DFT results

1. NiIr2 (Pnma): DFT-HSE06 calculated bandgap energy 0.0 eV
2. Cu2ZrTe3 (P21/m): HSE06+D3(BJ) (remark: doubtful) calculated bandgap energy 0.4 eV